Computed values

- tetragonal CoFe$_{8}$ (space group I4/mmm, tetragonal): MEAM (force field) unit cell volume 210.4 Å³, number of atoms in the cell 18
- GeSiO4 (space group P-421m): SevenNet-0+D3(BJ) (machine-learned potential) cell volume V 104.2 Å³, number of atoms in the cell 12
- LaNiCuGa (space group R3m): DFT-r2SCAN volume of the unit cell (hexagonal axes) 227.0 Å³, number of formula units Z 3
- rhombohedral C$_{2}$NbV (space group R-3m, rhombohedral): DFT-PBE volume of the unit cell (hexagonal axes) 121.9 Å³, number of formula units Z 3, volume per atom 10.16 Å³
- rhombohedral CrCuSe$_{2}$ (space group R3m, rhombohedral): r2SCAN+rVV10 unit-cell volume (hexagonal axes) 226.0 Å³, number of atoms in the cell 12, volume per atom 18.83 Å³
- orthorhombic LuO$_{3}$V (space group Pnma, orthorhombic): r2SCAN+U unit cell volume 219.0 Å³, number of formula units Z 4
- monoclinic Ba$_{2}$CaF$_{6}$Sr$_{3}$ (space group C2/m, monoclinic): optPBE-vdW conventional cell volume (Z = 2) 640.4 Å³, volume per atom 26.68 Å³
- InAl4N4Sb (space group I-4): DFT-r2SCAN unit cell volume 280.5 Å³, number of formula units Z 2
- orthorhombic CoGeY$_{2}$ (space group Amm2, orthorhombic): DFT-PBEsol cell volume 164.9 Å³, number of atoms in the cell 8, volume per atom 20.61 Å³
- RbAgCO3 (space group Ibca): DFT-r2SCAN unit cell volume (48 atoms) 753.6 Å³
- cubic Se$_{2}$Zr (space group Fd-3m, cubic): DFT-r2SCAN unit cell volume (48 atoms) 1279 Å³
- orthorhombic Cu$_{5}$S$_{2}$Te (space group Cmc2$_{1}$, orthorhombic): DFT-r2SCAN cell volume 570.2 Å³, number of formula units Z 4, volume per atom 17.82 Å³
- orthorhombic Cu$_{5}$La$_{5}$Ni$_{2}$ (space group Cmcm, orthorhombic): DFT-r2SCAN conventional cell volume 1070 Å³, number of formula units Z 4, volume per atom 22.29 Å³
- BGO (Bi$_{4}$Ge$_{3}$O$_{12}$): HSEsol unit cell volume 1145 Å³, number of formula units Z 4
- Pb4MnSe4Te (space group I-4): DFT (LDA) unit-cell volume (Z = 2) 560.8 Å³
- orthorhombic AsIn$_{4}$NP$_{2}$ (space group Pmm2, orthorhombic): DFT-PBEsol conventional cell volume (8 atoms) 184.7 Å³